Calculations on hexagonal SrAlSi (space group P63/mmc, hexagonal) with DFT-r2SCAN yield a CIELAB lightness L* of 67, an a* of -7, a color parameter b* of -3 and a chroma C* of 7.
Calculations on orthorhombic RbPbRhF6 (space group Imma, orthorhombic) with r²SCAN shifted to the HSE06 gap yield a long-wavelength refractive index of 1.67, an electronic dielectric constant of 2.77, an index of refraction at 589 nm of 1.70, a birefringence in the long-wavelength limit of 0.030, a birefringence value (Δn) at λ = 589 nm of 0.057 and an Abbe value of 24.
With r²SCAN+rVV10, we obtain for the rhombohedral Mo3Te4 (10-11)/orthorhombic AlGaN2 (010) [wurtzite (10-10)] interface (remark: this method failed a lab check: work of separation) an interfacial work of separation of 0.64 J m-2.
With DFT-r2SCAN, we obtain for hexagonal CaSnB (space group P-6m2, hexagonal) a ρλ product along the least favorable axis of 23.3 ×10⁻¹⁶ Ω m².
With r²SCAN+U+rVV10, we obtain for monoclinic CrSn2F6 (space group C2/c, monoclinic) an effective electron mass at 19° to the a* axis of 1.6 m_0, an electron effective mass in a direction tilted 19 degrees from the c axis of 3.5 m_0 and a conduction-band effective mass along b of 5.9 m_0.
With r²SCAN+U, we obtain for monoclinic CaFe2Si4O12 (space group C2, monoclinic) (300 K) an intragrain lattice thermal conductivity along a for a grain size of 100 nm of 3.4 W/m·K, a b-axis lattice thermal conductivity of a single 100 nm grain of 3.2 W/m·K and a phonon thermal conductivity in the c direction inside one 100 nm grain of 5.0 W/m·K.
With DFT-r2SCAN, we obtain for the (2-10) surface of Li2CuW2O8 (space group P-1) (ending in O (out of CuO4) over Li (out of LiO2), 2 O (out of LiO2), W, CuO3 (out of CuO4) and W) a sphere-integrated magnetic moment of the topmost copper atoms of 0.63 μB.
With DFT-r2SCAN, we obtain for tetragonal Zn8Al (space group I4/mmm, tetragonal) a volume-normalized absorption cross section of a small nanosphere in water (400–700 nm) of 4.6 μm²/μm³ and a volume-normalized absorption cross section of a small nanosphere in water (700–1350 nm) of 2.2 μm²/μm³.